Simulation summary

We ran PET-OMat-S+D3(BJ) (machine-learned potential) on AgAuIn<sub>2</sub>Te<sub>4</sub> in #82 and found that its ΔH<sub>f</sub> is -0.17 eV atom⁻¹. We ran PBEsol on BGa<sub>2</sub>As<sub>2</sub>Sb in #156 and found that its ΔH<sub>f</sub> is -0.05 eV atom⁻¹.